Au12Rb2Sn7 [P-3, trigonal] by r2SCAN => volume of the conventional unit cell (Z = 1) 488.2 Å³
InN3ScY [Imm2, orthorhombic] by PBEsol => volume of the conventional unit cell 152.5 Å³, number of atoms in the cell 12
N2OTa2 [I4/mmm, tetragonal] by r2SCAN => volume of the conventional unit cell 115.0 Å³, number of atoms in the cell 10, volume per atom 11.50 Å³
Ba5Bi2O2 [P4/mmm, tetragonal] by r2SCAN+rVV10 => volume of the conventional unit cell 304.8 Å³, number of atoms in the cell 9
Cd3Hg2Se5 [I-4m2] by MACE-MPA-0+D3(BJ) (machine-learned potential) => volume of the conventional unit cell 585.4 Å³, number of atoms in the cell 20
Br2Cl4Rb2Ti [I4/mmm, tetragonal] by PBEsol => volume of the conventional unit cell 514.1 Å³, number of atoms in the cell 18
CsBr2Cl [Pnma] by r2SCAN+rVV10 => volume of the conventional unit cell 566.6 Å³, number of formula units Z 4
ordered In0.5Al0.5As [P3m1, trigonal] by r2SCAN => volume of the conventional unit cell 102.2 Å³, number of atoms in the cell 4, volume per atom 25.55 Å³
SiTi2 [P-62m, hexagonal] by r2SCAN => volume of the conventional unit cell (9 atoms) 141.3 Å³
AlO6ScZn3 [R3m, rhombohedral] by PBEsol => volume of the conventional unit cell (hexagonal axes) 367.9 Å³, number of atoms in the cell 33
Ba2LaTaO6 [R-3] by MACE-MPA-0+D3(BJ) (machine-learned potential) => volume of the conventional unit cell (hexagonal axes) 489.6 Å³, number of atoms in the cell 30
C5Hf2Si3 [I-4m2, tetragonal] by PBEsol => volume of the conventional unit cell 246.7 Å³, number of formula units Z 2, volume per atom 12.34 Å³
Al6CuW [P4/mmm, tetragonal] by PBEsol => volume of the conventional unit cell (Z = 1) 118.8 Å³
Mn3Ge [I4/mmm] by PBEsol (remark: not the ground state) => volume of the conventional unit cell 92.09 Å³, number of atoms in the cell 8
CdSe3Zn2 [P6_3mc, hexagonal] by r2SCAN => volume of the conventional unit cell (12 atoms) 296.3 Å³
AuLaS2 [R-3m, rhombohedral] by r2SCAN => volume of the conventional unit cell (hexagonal axes, 12 atoms) 373.1 Å³
Ta3W5C7 [P4/mmm] by r2SCAN => volume of the conventional unit cell 166.3 Å³, number of formula units Z 1
YTa2Ge2 [I4/mmm] by LDA => volume of the conventional unit cell 186.8 Å³, number of atoms in the cell 10, volume per atom 18.68 Å³
InLaNY2 [P4/mmm, tetragonal] by r2SCAN => volume of the conventional unit cell 119.9 Å³, number of formula units Z 1
Al2GaIn2N8Y3 [Cm, monoclinic] by PET-OMAD-S (machine-learned potential) => volume of the conventional unit cell (32 atoms) 380.0 Å³
AuCaO2 [C2/m, monoclinic] by r2SCAN => volume of the conventional unit cell 225.9 Å³, number of formula units Z 4
AuNiSb2 [P-3m1, trigonal] by PBE => volume of the conventional unit cell (Z = 1) 83.58 Å³, volume per atom 20.90 Å³
In14GaSn [P4/mmm] by r2SCAN => volume of the conventional unit cell (Z = 1) 414.2 Å³
Al2N7Sc5 [C2/m, monoclinic] by SevenNet-l3i5 (machine-learned potential) => volume of the conventional unit cell (Z = 2) 300.0 Å³, volume per atom 10.71 Å³
MgPbSSe [R3m] by PET-OMAD-S (machine-learned potential) => volume of the conventional unit cell (hexagonal axes, Z = 3) 274.1 Å³
HfO7Ta2 [Pnma, orthorhombic] by r2SCAN => volume of the conventional unit cell 490.8 Å³, number of atoms in the cell 40, volume per atom 12.27 Å³
AgNa4O4P [P2_1/c, monoclinic] by r2SCAN => volume of the conventional unit cell (Z = 4) 597.6 Å³, volume per atom 14.94 Å³
P2PdRb2 [Cmcm, orthorhombic] by MACE-MPA-0 (machine-learned potential) => volume of the conventional unit cell 598.8 Å³, number of formula units Z 4
Si3Sn [P-4m2, tetragonal] by PBEsol => volume of the conventional unit cell 92.91 Å³, number of formula units Z 1
C6Ca2Pd [P-6m2, hexagonal] by r2SCAN => volume of the conventional unit cell (9 atoms) 129.7 Å³
F6ScV [Fm-3m, cubic] by r2SCAN => volume of the conventional unit cell (32 atoms) 489.7 Å³
Au3Co2Nb3 [Pmma, orthorhombic] by r2SCAN => volume of the conventional unit cell 254.4 Å³, number of atoms in the cell 16